Calculated properties

LiO3 (space group Imm2) by r2SCAN meta-GGA => incompressibility 44 GPa
hexagonal BeWH₄CO₄ (space group P6₃mc) by r2SCAN+rVV10 => incompressibility 94 GPa
TeSe2 (space group P31) by r2SCAN+D4 => incompressibility 19 GPa
diamond cubic Si (space group Fd-3m) by PET-OMat-S (machine-learned potential) => incompressibility 86 GPa; vs lab value: bulk modulus = 99 GPa (diamond)
monoclinic CuSO₄ (space group C2/c) by r2SCAN meta-GGA => incompressibility 29 GPa
tetragonal CuPt₃Mn₂ (space group P4/mmm) by DFT (PBEsol) => incompressibility 202 GPa
rhombohedral Al₃Ru₄Si (space group R-3m) by r2SCAN meta-GGA => incompressibility 238 GPa
monoclinic ScFeF₅ (space group C2/c) by r2SCAN+U => incompressibility 99 GPa
orthorhombic MnCs₂Br₄ (space group Pnma) by r2SCAN+U+rVV10 => incompressibility 13 GPa
Sr2MnGaO5 (space group Ima2) by r2SCAN meta-GGA => incompressibility 127 GPa
tetragonal Nb₅Ba₂O₉ (space group P4/mmm) by r2SCAN meta-GGA => incompressibility 194 GPa
trigonal LiKSO₄ (space group P31c) by r2SCAN meta-GGA => incompressibility 40 GPa
orthorhombic GaPdCa (space group Pnma) by r2SCAN meta-GGA => incompressibility 72 GPa
monoclinic AlZnNi₃Ca (space group P2/m) by HISS => incompressibility 107 GPa
Ca2NiRh4As3 (space group P-4m2) by r2SCAN meta-GGA => incompressibility 136 GPa
tetragonal Mo₄W₄Ta (space group I4/mmm) by r2SCAN meta-GGA => incompressibility 286 GPa
trigonal Ce₂H₂ICl₃ (space group P3m1) by r2SCAN+rVV10 => incompressibility 27 GPa
tetragonal GaZn₄Pt₅ (space group P4/mmm) by r2SCAN meta-GGA => incompressibility 197 GPa
orthorhombic Cd₅Rh₂ (space group Pbam) by r2SCAN meta-GGA => incompressibility 104 GPa
tetragonal Ru₅NbSc₂Si₂ (space group P4/mbm) by r2SCAN meta-GGA => incompressibility 212 GPa
tetragonal MoCa₆O₈ (space group I4/mmm) by r2SCAN+U => incompressibility 111 GPa
Gd8Lu4Al17Si3O45N3 (space group P1) by r2SCAN meta-GGA => incompressibility 188 GPa
trigonal InK₃C₁₂O₁₂F₁₈ (space group P-3) by r2SCAN meta-GGA => incompressibility 10 GPa
rhombohedral NiBaF₆ (space group R-3m) by r2SCAN+U => incompressibility 59 GPa